formula  symmetry  method  Fermi-level DOS projected onto Y 4d orbitals (per eV per Y atom)  Fermi-level DOS projected onto Bi 6s orbitals (per eV per Bi atom)  Fermi-level DOS projected onto Bi 6p orbitals (per eV per Bi atom)  Fermi-level DOS projected onto Te 5s orbitals (per eV per Te atom)  Fermi-level DOS projected onto Te 5p orbitals (per eV per Te atom)
Bi1 Te4 Y5  Immm  r2SCAN+rVV10  0.86  0.008  0.11  0.008  0.078